Computed values

With r²SCAN+D3(BJ), we obtain for Be6 O1 S5 [#157] (+1.6% biaxial (0001) strain at constant perpendicular cell length) an elastic strain energy of 5.690 meV/atom and an avg. in-plane stress (+ = tension) of 4.313 GPa.
Calculations on Mg2LaSmCu4 [P-6m2] (-0.5% uniaxial strain along [0001]) with MACE-MPA-0 (machine-learned potential) yield an elastic strain energy of 0.065 meV/atom and a uniaxial stress (tension positive) of -0.205 GPa.
With PET-MAD-S 1.6 (machine-learned potential), we obtain for Mo3 Sb1 [#223] (+1% (001) biaxial strain) an elastic strain energy of 4.416 meV/atom and an avg. in-plane stress (+ = tension) of 4.266 GPa.
Calculations on Ag2 Ca3 Ga1 [#123] (-2% (100) biaxial strain) with PET-MAD-S 1.6 (machine-learned potential) yield an elastic strain energy of 4.120 meV/atom and an avg. in-plane stress (+ = tension) of -1.275 GPa.
With SCAN, we obtain for In1 N1 (+2.25% biaxial (0001) strain at constant perpendicular cell length) an elastic strain energy of 13.02 meV/atom and an avg. in-plane stress (+ = tension) of 6.472 GPa.
Calculations on MgS [P42/mnm] (-2% biaxial strain in the (110) plane) with r2SCAN meta-GGA yield an elastic strain energy of 6.080 meV/atom and an avg. in-plane stress (+ = tension) of -2.066 GPa.
With MACE-MPA-0 (machine-learned potential), we obtain for MgPd4Ag4 [I4/mmm] (-1.5% biaxial strain in the (110) plane) an elastic strain energy of 2.630 meV/atom and an avg. in-plane stress (+ = tension) of -1.767 GPa.
With PET-OMat-S (machine-learned potential), we obtain for Mo2 Pd1 Pt7 W2 [#25] (+1.5% (001) biaxial strain) an elastic strain energy of 10.74 meV/atom and an avg. in-plane stress (+ = tension) of 7.275 GPa.
With PET-MAD-S 1.6 (machine-learned potential), we obtain for Pd4 Si1 [#129] (applied [100]–[001] shear of +2.4%) an elastic strain energy of 1.326 meV/atom and a shearing stress (τ) of 1.182 GPa.
Calculations on NaCl-type BaO (-1% (001) biaxial strain) with PET-OMat-S (machine-learned potential) yield an elastic strain energy of 1.962 meV/atom and an avg. in-plane stress (+ = tension) of -1.471 GPa.
Calculations on L12 Pd3Sn [Pm-3m] (-1.5% biaxial strain in the (111) plane) with GGA-PBEsol yield an elastic strain energy of 7.385 meV/atom and an avg. in-plane stress (+ = tension) of -5.157 GPa.
Calculations on In1 O4 W1 [#164] (-1% (10-10) biaxial strain) with r2SCAN meta-GGA yield an elastic strain energy of 1.050 meV/atom and an avg. in-plane stress (+ = tension) of -0.628 GPa.
With PET-OMat-S (machine-learned potential), we obtain for Al4 As3 In2 N3 [#156] (applied [0001]–[1-100] shear of +3%) an elastic strain energy of 1.362 meV/atom and a shearing stress (τ) of 0.804 GPa.
Calculations on Nb1 Pd1 Si1 [#62] (ε_[100] = +1%, uniaxial) with PET-MAD-S 1.6 (machine-learned potential) yield an elastic strain energy of 0.748 meV/atom and a uniaxial stress (tension positive) of 1.589 GPa.
Calculations on ZnAl2O4 spinel [#227] (+3.6% (111) biaxial strain) with rigid-ion Morse (force field) yield an elastic strain energy of 30.96 meV/atom and an avg. in-plane stress (+ = tension) of 14.09 GPa.
With PET-OMAD-S+D3(BJ) (machine-learned potential), we obtain for W2Mo2S7Se [P3m1] (-1.5% biaxial strain in the (0001) plane) an elastic strain energy of 7.313 meV/atom and an avg. in-plane stress (+ = tension) of -4.816 GPa.
Calculations on Al1 As2 Ga5 P4 [#156] (ε_[11-20] = +2%, uniaxial) with DFT-LDA yield an elastic strain energy of 3.142 meV/atom and a uniaxial stress (tension positive) of 2.385 GPa.
Calculations on Y2CS [R3m] (-1.5% biaxial strain in the (11-20) plane) with r2SCAN meta-GGA yield an elastic strain energy of 6.649 meV/atom and an avg. in-plane stress (+ = tension) of -3.721 GPa.
With PET-OMat-S (machine-learned potential), we obtain for Al2 As6 Ga5 In1 P2 [#42] (-4.5% (001) biaxial strain) an elastic strain energy of 33.01 meV/atom and an avg. in-plane stress (+ = tension) of -5.312 GPa.
Calculations on ordered Sn0.5Ge0.5Se [#166] (uniaxial strain ∥ [11-20]: +3%, transverse dimensions constant) with PET-OMat-S (machine-learned potential) yield an elastic strain energy of 5.511 meV/atom and a uniaxial stress (tension positive) of 2.295 GPa.
Calculations on Ag2 As2 Ba1 Ca1 [#164] (uniaxial strain ∥ [11-20]: +1.5%, transverse dimensions constant) with GGA-PBEsol yield an elastic strain energy of 1.983 meV/atom and a uniaxial stress (tension positive) of 1.901 GPa.
With GFN1-xTB (tight binding), we obtain for pyrite-type SiN2 (uniaxial strain ∥ [001]: +2.4%, transverse dimensions constant) an elastic strain energy of 8.739 meV/atom and a uniaxial stress (tension positive) of 14.63 GPa.
Calculations on Al2 S1 Se2 [#9] (+2% (010) biaxial strain) with r²SCAN+D3(BJ) yield an elastic strain energy of 4.590 meV/atom and an avg. in-plane stress (+ = tension) of 1.498 GPa.
Calculations on Al3 As2 P1 [#119] (+2% biaxial (001) strain at constant perpendicular cell length) with TPSS yield an elastic strain energy of 8.992 meV/atom and an avg. in-plane stress (+ = tension) of 3.145 GPa.
With PET-MAD-S 1.6 (machine-learned potential), we obtain for alpha-Cr (applied [001]–[110] shear of +2.25%) an elastic strain energy of 1.823 meV/atom and a shearing stress (τ) of 2.218 GPa.
Calculations on alpha-PbO2 [#60] (uniaxial strain ∥ [100]: +1%, transverse dimensions constant) with DFT-LDA yield an elastic strain energy of 0.658 meV/atom and a uniaxial stress (tension positive) of 2.094 GPa.
With PBEsol+D3(BJ)-ATM, we obtain for Ag1 Au1 Cl6 [#148] (-1.5% (0001) biaxial strain) an elastic strain energy of 0.991 meV/atom and an avg. in-plane stress (+ = tension) of -0.510 GPa.
With EAM (force field), we obtain for Fe1 Ni3 [#59] (-3% (001) biaxial strain) an elastic strain energy of 15.43 meV/atom and an avg. in-plane stress (+ = tension) of -7.487 GPa.
Calculations on In2 N4 Sc1 Y1 [#12] (+1.2% (001) biaxial strain) with GGA-PBEsol yield an elastic strain energy of 3.416 meV/atom and an avg. in-plane stress (+ = tension) of 3.490 GPa.
With MACE-MPA-0 (machine-learned potential), we obtain for Cs2Te3 [Cmc21] (+2% uniaxial strain along [100], other dimensions held) an elastic strain energy of 0.964 meV/atom and a uniaxial stress (tension positive) of 0.318 GPa.
Calculations on InGaWO6 [P-31c] (-1.5% uniaxial strain along [0001], other dimensions held) with GGA-PBEsol yield an elastic strain energy of 1.973 meV/atom and a uniaxial stress (tension positive) of -3.194 GPa.
Calculations on Cu3 N1 [#221] (+0.8% (110) biaxial strain) with MACE-MPA-0 (machine-learned potential) yield an elastic strain energy of 0.795 meV/atom and an avg. in-plane stress (+ = tension) of 1.149 GPa.